Formula & Space group & System & Method & Remark & Result \\
\hline
Ag3Mg2P3O12 & C2/c & - & r2SCAN & - & density 4.80 g/cm³ \\
Th2BeBaN4 & Cmcm & - & HSE06 & - & calculated least direct gap 2.22 eV; calculated band gap with spin-orbit coupling 1.51 eV; calculated least direct gap with spin-orbit coupling 1.95 eV \\
SnRhTi & Cm & - & r2SCAN & - & elastic constant (C11) 247 GPa; elastic constant (C12) 103 GPa; elastic constant (C13) 105 GPa; elastic constant (C22) 254 GPa; elastic constant (C23) 83.0 GPa; elastic constant (C33) 199 GPa \\
CaIrGaSn & C2/m & - & r2SCAN & - & colour CIELAB (L*) 75; colour CIELAB (a*) 5; colour CIELAB (b*) 6; colour CIELAB (C*) 8 \\
C2H4CdN8O2 & P-1 & vacancy on the O sublattice, lattice site 2i, frac. coords [0.15, 0.42, 0.7] & r2SCAN+rVV10 with HSE06 band edges & - & transition level above valence band (+2/0) 1.64 eV; transition level below conduction band (+2/0) 3.21 eV \\
NpBa2Rb3O6 & C2/m & - & r2SCAN+U & - & magnetisation 0.095 T \\
ZnAuCuPd & F-43m & - & r2SCAN & - & states at the Fermi level 0.33 per eV per atom \\
zirconium-copper-nickel-niobium-titanium amorphous alloy (30 at.% Zr, 20 at.% Cu, 20 at.% Ni, 15 at.% Nb and 15 at.% Ti) & - & - & r2SCAN & a learned potential made the glass & harmonic heat capacity (100 K) 0.227 J/(g K); harmonic heat capacity (150 K) 0.280 J/(g K); harmonic heat capacity (200 K) 0.305 J/(g K); harmonic heat capacity (250 K) 0.317 J/(g K); harmonic heat capacity (300 K) 0.324 J/(g K); harmonic heat capacity (400 K) 0.332 J/(g K) \\
CdI2-type GeI2 & P-3m1 & - & r2SCAN+rVV10 & - & mean Bader charge (Ge) 0.75 e; mean Bader charge (I) -0.37 e \\
C10H18Cl2N2O4Zn & C2/c & - & r2SCAN+rVV10 & - & mean electron effective mass 1.90 electron masses \\
AlNb6Ta(10-10) & R-3m & - & r2SCAN & - & surface energy 2.54 J/m² \\
monoclinic HfTe3 (001)/cubic LaSe (100) & - & - & r2SCAN+rVV10 & - & work of separation 1.18 J/m²; shortest distance across 3.19 Å; contact potential 2.73 eV \\
C12H8Cl2N2 & P21/c & - & r2SCAN+SOC & - & valence spin splitting 0.00 meV; valence spin splitting coefficient α 0.00 eV Å; conduction spin splitting 0.00 meV; conduction spin splitting coefficient α 0.00 eV Å \\
Bi in place of Si at the interface of CoSi2(111) on Si(111), type A & - & 0.65×10¹⁴ per cm² & r2SCAN & the contact is strongly strained; an idealized interface; this method failed its lab check & segregation energy (from the interior of Si) -0.42 eV; segregation energy (from the interior of CoSi2) -1.60 eV \\
V3Cu5KO13 & P-1 & - & r2SCAN & - & distance to the next valence band of its spin 0.01 eV \\
Th4N4Cl3F & Cm & - & r2SCAN & doubtful: two programs disagree under PBEsol & mean electron effective mass 1.16 electron masses \\
Mg2Sb3B4F25 & P3 & - & DD-r2SCANH with spin-orbit coupling & - & calculated band gap 8.87 eV \\
CrTa2B2(201) & P4/mbm & top layer B, then Ta & r2SCAN & - & outer atoms move out from slab middle (B) -0.09 Å \\
Rh2Ti & Cmmm & - & LDA & - & volume 13.7 Å³ per atom \\
ZnPdSrBa & R3m & - & r2SCAN+rVV10 & - & shear modulus 8.5 GPa; Young's modulus 22.8 GPa; Poisson ratio 0.34; density 4.72 g/cm³; hydrostatic bulk modulus 22.5 GPa; universal anisotropy index 2.0 \\
MgKCl3 & Pnma & - & r2SCAN & - & volume 24.1 Å³ per atom \\
ZrSc3O(100) & Cm & - & the study of adsorption in BEEF-vdW (on RPBE's structures) & - & spread of the adsorption energy of H over BEEF-vdW's ensemble 0.10 eV \\
BaEuAg2Cu2Ge4 & C222 & -1% uniaxial strain along [001] & PBEsol & - & volume 19.7 Å³ per atom \\
Cr3Fe2O12 & Pbcn & - & r2SCAN+U+rVV10 & - & volume 14.2 Å³ per atom \\